Calculated properties

At the r2SCAN with HSE06 band edges level, F on O's site in Ti3Sn7O20 [Cmmm] (site 8o at 0.2 0 0.3, in the growth that favours it most) (remark: further charges may be stable) shows a formation energy with Fermi level at valence band top (charge +1) of -2.56 eV and a formation energy with Fermi level at valence band top (charge 0) of 0.63 eV.

According to DFT (r2SCAN), La₂InSbO₇ [Imma] (at T = 600 K) has a cubic forces at classical thermal displacements percent of harmonic of 21, a four phonon percent of heat carrying phonons scattering of 16 and a tunnelling percent of conductivity of 23.

At the DFT (r2SCAN) level, VCrRuGa [F4̄3m] shows a mean Bader basin volume (V) of 10.3 Å³, a mean Bader basin volume (Cr) of 11.7 Å³, a mean Bader basin volume (Ru) of 18.6 Å³ and a mean Bader basin volume (Ga) of 13.1 Å³.

According to DFT (r2SCAN), Y₃RhSn₃Ge₂ [P6̄2m] has a mean Bader charge (Y) of 1.62 e, a mean Bader charge (Rh) of -1.17 e, a mean Bader charge (Sn) of -0.29 e and a mean Bader charge (Ge) of -1.41 e.

According to DFT (r2SCAN), Sr₂AlZrO₆ [Fm3̄m] (remark: metallic, and in good metals electrons carry most of the heat) has an electronic thermal conductivity by Wiedemann Franz at 300 K of 22 W/(m K), a bulk over shear modulus of 1.84, a longitudinal sound speed of 7.41 km/s, a transverse sound speed of 4.16 km/s, a mean sound speed of 4.63 km/s, a Debye temperature of 594 K and a minimum lattice thermal conductivity of 1.6 W/(m K).

According to DFT (r2SCAN), PbFCl-type samarium oxychloride has a highest polar longitudinal frequency of 563 cm-1.

According to DFT (r2SCAN), Sc2InSi [Amm2] has a mean Bader basin volume (Sc) of 12.8 Å³, a mean Bader basin volume (In) of 30.1 Å³ and a mean Bader basin volume (Si) of 29.1 Å³.

According to DFT (r2SCAN), BaVAsO₆ [P312] has a formation energy of -2.31 eV/atom.

According to DFT (r2SCAN), CaGaB₃O₇ [Cmme] (at T = 600 K) has a median free path (heat carriers) of 3.2 nm, a median speed (heat carriers) of 4.3 km/s and a median lifetime (heat carriers) of 1.1 ps.

At the r2SCAN with HSE06 band edges level, the point defect Sb(Si) in Fe₃Al₂Si₃ [P1̄] (Wyckoff position 2i (0.46, 0.59, 0.65)) shows a transition level above valence band (+1/0) of 0.42 eV and a transition level below conduction band (+1/0) of 0.58 eV.

According to DFT (r2SCAN), NbSiP [P4/nmm] has a bulk modulus of 174 GPa.

According to DFT (r2SCAN), Ca₂CoRu₃Si₄ [P4̄m2] has a states at the Fermi level of 0.51 per eV per atom.

According to DFT (r2SCAN), the (110) surface of TiVTc2 [Fm-3m] has a work function of 4.55 eV.

According to DFT (r2SCAN), MgPd₁₅Bi₄ [P4/mmm] has an electrons per atom (filled shells, Pd 4d) of 9.4, a band centre from the Fermi level (filled shells, Pd 4d) of -2.87 eV, an electrons per atom (filled shells, Bi 6s) of 1.7, a band centre from the Fermi level (filled shells, Bi 6s) of -11.50 eV, an electrons per atom (filled shells, Bi 6p) of 2.9 and a band centre from the Fermi level (filled shells, Bi 6p) of -4.78 eV.

According to DFT (r2SCAN), Ir₅InAl₄ [P4/mmm] has a nearest neighbours (Ir–Al) of 2.54 Å and a nearest neighbours (Ir–In) of 2.87 Å.

According to DFT (r2SCAN), LaRu₂C₂ [Fddd] has a mean Bader basin volume (La) of 19.9 Å³, a mean Bader basin volume (Ru) of 14.8 Å³ and a mean Bader basin volume (C) of 10.6 Å³.

At the DFT (r2SCAN) level, YMgNi₂Ge₂ [P3̄m1] shows a unscreened plasma energy of free electrons of 5.21 eV, a least unscreened plasma energy over polarisations of 3.98 eV, a lowest plasmon of 16.25 eV, a plasmonic quality −ε1/ε2 at 633 nm of 0.14, a sunlight absorbed by an opaque piece of 45 % and a daylight through a 10 nm film of 41 %.

At the DFT (r2SCAN) level, the point defect V(B)× in Pd₃B [Pnma] (boron-rich environment) shows a unrelaxed formation energy of 1.09 eV and a change of net moment of 0.0 μB.

At the DFT (r2SCAN) level, LaMoFe11 [Imm2] shows a magnetic moment of 2.05 μB/atom.

At the DFT (r2SCAN) level, NbMo₂Si₆ [C222] shows a states at the Fermi level per eV per atom of its element (Nb 4d) of 0.55, a states at the Fermi level per eV per atom of its element (Mo 4d) of 0.62 and a states at the Fermi level per eV per atom of its element (Si 3p) of 0.046.

At the HSEsol level, NbMoWPt₂Si₆ [P1] (remark: doubtful: the average over energy may be far from the value at the Fermi level itself, and can even change the other way) shows a density of states within about 0.4 eV of the Fermi level of 0.351 states/eV per atom.

According to DFT (r2SCAN), Cu₂NiSnS₄ (copper nickel tin sulfide) [Fmm2] has a volume of 19.2 Å³/atom.

At the DFT (r2SCAN) level, Zr₂Ti₅Co₂Pd [P4/mbm] shows a magnetic moment of 0.00 μB/atom.

At the DFT (r2SCAN) level, Ni13Pt11 [I4/mmm] shows a volume of 13.0 Å³/atom.

According to DFT (r2SCAN), NiPd₃Ga₄ [R3] has a nearest neighbours (Ni–Ga) of 2.42 Å and a nearest neighbours (Pd–Ga) of 2.51 Å.

At the DFT-PBEsol level, CuIn₃Sb₂Te₂ [P4̄m2] (-2% strain applied along the [100] axis) shows a volume of 31.9 Å³/atom.

At the vdW-DF level, Sc₅Pt₄In [P4/mmm] shows a computed band gap of 0.00 eV.

According to DFT (r2SCAN), La₁₆CoO₁₆Se₃S₈ [Cm] (remark: the magnetic order is undecided) has a magnetic moment of 0.00 μB/atom.

At the DFT (r2SCAN) level, La3Mg3AuTl2 [P-62m] shows a plasma frequency of 2.41 eV, a rms Fermi velocity of 2.49 ×10⁵ m/s, a resistivity times mean free path of 25.4 ×10⁻¹⁶ Ω m², a lowest plasma frequency of 1.76 eV, a highest plasma frequency of 3.35 eV and a resistivity times mean free path along best axis of 15.2 ×10⁻¹⁶ Ω m².

At the DFT (r2SCAN) level, the (11-20) surface of ScNbN2 [P63/mmc] (4.6 Å film) shows a surface energy of 3.02 J/m2.

According to r2SCAN+SOC, mobile electrons in RbGeIO₆ [P312] has a highest power factor over relaxation time (300 K) of 3.5 ×10¹⁰ W/(m K² s), a highest power factor over relaxation time (600 K) of 9.5 ×10¹⁰ W/(m K² s) and a highest power factor over relaxation time (900 K) of 16 ×10¹⁰ W/(m K² s).

According to HISS, Ca₂Ag₈BiSb [P4̄m2] (+2.25% shear, axes [100] and [001]) has a density of states within about 0.4 eV of the Fermi level of 0.305 states/eV per atom.